Calculated properties

r²SCAN+rVV10 run on hexagonal Ta₇Au₃O₁₉ (P6₃/m) finished: volumetric mass density = 10.30 g/cc, formation energy with respect to competing phases = 63 meV atom⁻¹, crystal binding energy relative to isolated atoms = 6.87 eV atom⁻¹
optB86b-vdW run on trigonal Ge₂Te₃ (P3̄m1) finished: volumetric mass density = 6.40 g/cc, formation energy with respect to competing phases = 45 meV atom⁻¹, N(E_F) = 0.45 per eV per atom